DFT results

crystal & symmetry & method & result \\
\hline
Na5ReO6 & C2/m & r2SCAN & elastic constant C$_{11}$ 130 GPa; elastic constant C$_{12}$ 36.4 GPa; elastic constant C$_{13}$ 30.0 GPa; elastic constant C$_{22}$ 140 GPa; elastic constant C$_{23}$ 20.3 GPa; elastic constant C$_{33}$ 143 GPa \\
Ba$_2$IrPdIn$_4$ & Amm2, orthorhombic & r2SCAN & elastic constant C$_{11}$ 87.0 GPa; elastic constant C$_{12}$ 57.7 GPa; elastic constant C$_{13}$ 28.7 GPa; elastic constant C$_{22}$ 100 GPa; elastic constant C$_{23}$ 33.4 GPa; elastic constant C$_{33}$ 47.0 GPa \\
Hf$_3$ZrN & Cm, monoclinic & r2SCAN & elastic constant C$_{44}$ 46.8 GPa; elastic constant C$_{55}$ 76.6 GPa; elastic constant C$_{66}$ 82.9 GPa; elastic constant C$_{15}$ -0.3 GPa; elastic constant C$_{25}$ 1.5 GPa; elastic constant C$_{35}$ -1.8 GPa \\
MnZn$_6$Ga$_2$ & C2/m, monoclinic & r2SCAN & elastic constant C$_{11}$ 148 GPa; elastic constant C$_{12}$ 53.4 GPa; elastic constant C$_{13}$ 49.7 GPa; elastic constant C$_{22}$ 149 GPa; elastic constant C$_{23}$ 47.8 GPa; elastic constant C$_{33}$ 145 GPa \\
YRhP & P2$_1$3, cubic & r2SCAN & elastic constant C$_{11}$ 172 GPa; elastic constant C$_{12}$ 114 GPa; elastic constant C$_{44}$ 54.4 GPa \\
BiCu3S4 & Pmn21 & r2SCAN & elastic constant C$_{44}$ 12.7 GPa; elastic constant C$_{55}$ 12.9 GPa; elastic constant C$_{66}$ 15.0 GPa \\
K$_3$CuP$_2$S$_7$ & P2$_1$/c, monoclinic & r²SCAN+rVV10 & elastic constant C$_{44}$ 7.1 GPa; elastic constant C$_{55}$ 8.9 GPa; elastic constant C$_{66}$ 1.4 GPa; elastic constant C$_{15}$ -2.7 GPa; elastic constant C$_{25}$ 0.3 GPa; elastic constant C$_{35}$ 0.0 GPa \\
Y$_6$Si$_2$PTe$_3$ & C2/m, monoclinic & r²SCAN+rVV10 & elastic constant C$_{46}$ -8.0 GPa \\
Ti$_5$Pd$_6$Al & Immm, orthorhombic & r2SCAN & elastic constant C$_{11}$ 199 GPa; elastic constant C$_{12}$ 163 GPa; elastic constant C$_{13}$ 123 GPa; elastic constant C$_{22}$ 201 GPa; elastic constant C$_{23}$ 155 GPa; elastic constant C$_{33}$ 209 GPa \\
Hf$_4$Fe$_2$Sn$_5$ & P2/m, monoclinic & r2SCAN & elastic constant C$_{44}$ 44.4 GPa; elastic constant C$_{55}$ 47.0 GPa; elastic constant C$_{66}$ 44.8 GPa; elastic constant C$_{15}$ -11.2 GPa; elastic constant C$_{25}$ 10.9 GPa; elastic constant C$_{35}$ -1.2 GPa \\
Ti$_4$In$_2$C & I4$_1$/amd, tetragonal & r2SCAN & elastic constant C$_{11}$ 259 GPa; elastic constant C$_{12}$ 76.8 GPa; elastic constant C$_{13}$ 84.1 GPa; elastic constant C$_{33}$ 173 GPa; elastic constant C$_{44}$ 67.9 GPa; elastic constant C$_{66}$ 97.8 GPa \\
Cu2PSe3 & Imm2 & r2SCAN & elastic constant C$_{44}$ 41.2 GPa; elastic constant C$_{55}$ 26.3 GPa; elastic constant C$_{66}$ 21.6 GPa \\